First-principles data

Compound & Space group & Method & Remark & Result \\
\hline
Rh$_3$Ni$_3$Ag$_2$Al$_8$ & P4/mmm, #123 & WC & doubtful: it includes the strain energy of another functional's geometry & E$_{form}$ -0.61 eV atom⁻¹ \\
Ti$_2$FePd & Fm$\bar{3}$m, #225 & r2SCAN & - & maximum on-site magnetic moment 2.13 μB; J$_s$ 0.02 T; absolute value of the spin polarization at E$_F$ 45 %; ferromagnetic stabilization energy relative to the lowest competing magnetic order 91 meV per magnetic atom \\